Calculations on AgS2O7 [P-1] (at 300 K) with r²SCAN yield an isochoric heat capacity of 1.78 MJ/(m³ K).
Calculations on AlB₃N₄ [P-43m] ([111] axis strained uniaxially by -3%) with r²SCAN yield an energy relative to the unstrained cell of 14.62 meV/atom and a uniaxial stress, positive in tension of -22.22 GPa.
Calculations on MgFeSe₂O₈ [I-4m2] with r2SCAN+U yield a rms displacement along one axis at 298 K (Mg) of 0.111 Å, a rms displacement along one axis at 298 K (Fe) of 0.095 Å, a rms displacement along one axis at 298 K (Se) of 0.085 Å and a rms displacement along one axis at 298 K (O) of 0.120 Å.
Calculations on Zr on Y's site in YWN3 [P21/m] (in equilibrium with the phases into which the crystal would decompose) with r2SCAN with HSE06 band edges yield a formation energy with Fermi level in mid gap of 0.39 eV.
With r2SCAN+D3(BJ), we obtain for In₂S₃ (indium(III) sulfide) [Pnma] a hole mass (harmonic mean over directions) of 1.212 m_e.
Calculations on ordered Ge₀.₄₃₇₅Si₀.₅₆₂₅ [P1] with r2SCAN + spin-orbit coupling (remark: The undoped crystal's own electrons and holes change the coefficient by 10 μV/K or more up to 10¹⁹ per cm³ at 900 K, and the second set's often at heavier doping and lower temperature too. Those values hang on the gap, and on giving electrons and holes the same relaxation time. r2SCAN usually makes a gap too narrow. HSE06 gives these bands a gap of 1.00 eV) yield a undoped Seebeck coefficient with scattering by density of states (600 K) of 264 μV/K and a undoped Seebeck coefficient with scattering by density of states (900 K) of 171 μV/K.
Calculations on LaAl₀.₂₅Sc₀.₇₅O₃/K₀.₅Ag₀.₅NbO₃ grown on LaAl₀.₂₅Sc₀.₇₅O₃(001) with a dielectric-dependent hybrid + spin-orbit coupling yield a hole barrier from the first layer into the second of -0.399 eV, a theoretical first layer's gap of 6.285 eV and a theoretical second layer's gap of 2.712 eV.
With r2SCAN + spin-orbit coupling, we obtain for Ti2CoPdCu2Al2 [P-4m2] an orbital moments (spins along a, Co) of 0.047 μB.
Calculations on Li₇Cs₂Sb₃ [R3m] with r2SCAN+rVV10 yield a theoretical band gap of 0.42 eV.
With r²SCAN, we obtain for Al₂Mn₃Si₄ [I4/mmm] an energy above competing phases of 32 meV/atom and a states at Fermi level of 0.14 per eV per atom.
Calculations on C₁₂H₂₀CoN₁₀O₆ [P-1] with r2SCAN+rVV10 yield a volume of 9.2 Å³ per atom.
Calculations on AgMnIn4S8 [R3m] with r²SCAN yield a field gradient Vzz (Ag) of 1.02 ×10²¹ V/m², a field gradient's asymmetry (Ag) of 0.00, a field gradient Vzz (Mn) of 0.32 ×10²¹ V/m², a field gradient's asymmetry (Mn) of 0.00, a quadrupole coupling size (Mn) of 2.59 MHz and a highest NQR line (Mn) of 0.776 MHz.
Calculations on AgLa₂NaTe₄ [P2/m] with MACE-MPA-0 (machine-learned potential) yield a bulk modulus of 30 GPa.
With r2SCAN+rVV10 with HSE06 band edges, we obtain for a P atom occupying a Se lattice site (P_Se) in GaSe (gallium(II) selenide) [P-6m2] (most favourable growth environment for this defect, position 2i, (x, y, z) = (2/3, 1/3, 0.15)) a formation energy with Fermi level in mid gap of 0.58 eV.
Calculations on C₃H₆O₂ [P2₁/c] with r2SCAN+rVV10 yield a hole mass (at 16° from [101]) of 4.0 m_e, a hole mass (along b) of 4.4 m_e and a hole mass (at 35° from [10−1]) of 31 m_e.
Calculations on MnCd₂Cs₃Br₉ [P-3m1] with HSE yield a theoretical least direct gap of 2.36 eV.
With r²SCAN, we obtain for amorphous In66Zn18W16 oxide (remark: a learned potential made the glass) a static dielectric constant of 16.737.
With r²SCAN, we obtain for MoGa₃O₆ [Ia-3] a density of 6.33 g/cm³, an energy above competing phases of 103 meV/atom and a cohesive energy of 5.06 eV/atom.
Calculations on TaRuSr₂O₆ [Fm-3m] with r²SCAN yield a bulk modulus of 192 GPa.
Calculations on Ta₂O₅(100) (C2/c) covered by LaInO₃(110) (Pnma) with r2SCAN+rVV10 with HSE06 band edges yield a valence offset (film less substrate) of 0.0794 eV and a conduction offset (film less substrate) of -0.257 eV.
Calculations on ReCdO₄I [C2/m] with r²SCAN yield a field gradient Vzz (Cd) of 6.99 ×10²¹ V/m², a field gradient's asymmetry (Cd) of 0.24, a field gradient Vzz (Re) of -2.44 ×10²¹ V/m², a field gradient's asymmetry (Re) of 0.59, a quadrupole coupling size (Re) of 115 MHz and a highest NQR line (Re) of 32.4 MHz.
Calculations on a (110)-oriented film of RuCrNbTa (film thickness ~11 Å) with r²SCAN yield a work function of 4.59 eV.
Calculations on Mg₂Sr₆Ba [P4/mmm] with r²SCAN yield a net moment of 0.00 μB per atom.
With r2SCAN+rVV10, we obtain for AgGaNb2S5 [Pmn21] a density of 5.11 g/cm³, an energy above competing phases of 38 meV/atom, a cohesive energy of 4.90 eV/atom and a states at Fermi level of 0.05 per eV per atom.